{"formula": "NaBeAs", "sg": "P-6m2", "xc": "r2SCAN+rVV10", "conventional cell volume (3 atoms) [Å³]": 56.43}
{"formula": "Ni2AlSb", "sg": "Pmn21", "xc": "PET-OMat-S (machine-learned potential)", "conventional cell volume [Å³]": 118.5, "number of formula units Z": 2, "volume per atom [Å³]": 14.82}
{"formula": "cubic VIrBe4", "sg": "F-43m, No. 216", "xc": "DFT (PBEsol)", "conventional cell volume [Å³]": 223.0, "number of atoms in the cell": 24}
{"formula": "Li2Mg4CoAu", "sg": "R-3m", "xc": "DFT (PBEsol)", "conventional cell volume (hexagonal axes) [Å³]": 392.3, "number of formula units Z": 3}
{"formula": "zinc blende NbN", "sg": "F-43m, No. 216", "xc": "DFT (r2SCAN)", "conventional cell volume [Å³]": 107.1, "number of atoms in the cell": 8}
{"formula": "BaIrPdO6", "sg": "P312", "xc": "MACE-MPA-0 (machine-learned potential)", "conventional cell volume [Å³]": 142.5, "number of atoms in the cell": 9}
{"formula": "cubic GeIn", "sg": "Pm-3m, No. 221", "xc": "DFT (PBEsol)", "conventional cell volume [Å³]": 43.65, "number of formula units Z": 1}
{"formula": "trigonal C3Sb4", "sg": "P-3m1, No. 164", "xc": "r2SCAN+rVV10", "conventional cell volume (14 atoms) [Å³]": 318.9}
{"formula": "monoclinic SmPuN2I", "sg": "P21/m, No. 11", "xc": "DFT (r2SCAN)", "conventional cell volume (Z = 2) [Å³]": 233.4}
{"formula": "HfTi2Pt4P4", "sg": "I-42m", "xc": "DFT (PBEsol)", "conventional cell volume (Z = 2) [Å³]": 391.6}
{"formula": "rhombohedral Mn2TaMoO6", "sg": "R3, No. 146", "xc": "r2SCAN+U", "conventional cell volume (hexagonal axes) [Å³]": 357.0, "number of formula units Z": 3, "volume per atom [Å³]": 11.90}
{"formula": "monoclinic CsCrO3F", "sg": "Cc, No. 9", "xc": "DFT (r2SCAN)", "conventional cell volume (24 atoms) [Å³]": 469.0, "volume per atom [Å³]": 19.54}
{"formula": "Cs6Cu12ScTi2Mo2ReTe8Se12S4", "sg": "C2", "xc": "DFT (r2SCAN)", "conventional cell volume (96 atoms) [Å³]": 3055}
{"formula": "Hg2Zn2Se3Te", "sg": "Cm", "xc": "Stillinger-Weber (force field)", "conventional cell volume [Å³]": 428.2, "number of formula units Z": 2}
{"formula": "hexagonal TmMnGe", "sg": "P-62m, No. 189", "xc": "DFT (r2SCAN)", "conventional cell volume (Z = 3) [Å³]": 171.7}
{"formula": "tetragonal NbPd6Sn", "sg": "P4/mmm, No. 123", "xc": "DFT (PBEsol)", "conventional cell volume (8 atoms) [Å³]": 122.8, "volume per atom [Å³]": 15.35}
{"formula": "rhombohedral FeIn(BO3)2", "sg": "R-3, No. 148", "xc": "r2SCAN+U", "conventional cell volume (hexagonal axes) [Å³]": 292.2, "number of atoms in the cell": 30, "volume per atom [Å³]": 9.740}
{"formula": "Ti2RhPtGe2", "sg": "P-6m2", "xc": "DFT (r2SCAN)", "conventional cell volume [Å³]": 89.80, "number of formula units Z": 1}
{"formula": "monoclinic RbGaSe3", "sg": "P21/c, No. 14", "xc": "r2SCAN+rVV10", "conventional cell volume [Å³]": 606.4, "number of atoms in the cell": 20, "volume per atom [Å³]": 30.32}
{"formula": "cubic Al6GaBP8", "sg": "F-43m, No. 216", "xc": "DFT (PBEsol)", "conventional cell volume (Z = 4) [Å³]": 1229}
{"formula": "monoclinic Ba12Ni2Bi5Te", "sg": "Pm, No. 6", "xc": "r2SCAN+rVV10", "conventional cell volume (Z = 1) [Å³]": 803.8}
{"formula": "matlockite-type LaOI", "xc": "MACE-MPA-0 (machine-learned potential)", "conventional cell volume (6 atoms) [Å³]": 167.1, "volume per atom [Å³]": 27.85}
{"formula": "tetragonal TiCoSi", "sg": "P4/nmm, No. 129", "xc": "hybrid DFT (HSE06)", "conventional cell volume [Å³]": 77.79, "number of atoms in the cell": 6}
{"formula": "orthorhombic TaPd2Al", "sg": "Cmmm, No. 65", "xc": "OFR2", "conventional cell volume [Å³]": 119.1, "number of atoms in the cell": 8}
{"formula": "CuGaI4", "sg": "C2/m", "xc": "PET-OMat-S+D3(BJ) (machine-learned potential)", "conventional cell volume (Z = 2) [Å³]": 359.6}
{"formula": "monoclinic CdSnO3", "sg": "P21/m, No. 11", "xc": "WC", "conventional cell volume (10 atoms) [Å³]": 154.2, "volume per atom [Å³]": 15.42}
{"formula": "hexagonal FeCo2", "sg": "P-6m2, No. 187", "xc": "DFT (PBEsol)", "conventional cell volume (Z = 2) [Å³]": 62.10, "volume per atom [Å³]": 10.35}
{"formula": "hexagonal SrPtAs", "sg": "P63/mmc, No. 194", "xc": "r2SCAN+rVV10", "conventional cell volume (6 atoms) [Å³]": 139.9}
{"formula": "monoclinic GaTiSe3", "sg": "P21/m, No. 11", "xc": "r2SCAN+rVV10", "conventional cell volume [Å³]": 235.0, "number of formula units Z": 2}
{"formula": "D023 HfAl3", "sg": "I4/mmm, No. 139", "xc": "optB86b-vdW", "conventional cell volume (Z = 4) [Å³]": 272.2, "volume per atom [Å³]": 17.01}
{"formula": "orthorhombic ZrSi2O6", "sg": "C222, No. 21", "xc": "DFT (PBE)", "conventional cell volume [Å³]": 314.0, "number of formula units Z": 2}
{"formula": "tetragonal Hf5Cd4Al", "sg": "P4/mmm, No. 123", "xc": "DFT (r2SCAN)", "conventional cell volume (Z = 1) [Å³]": 203.0}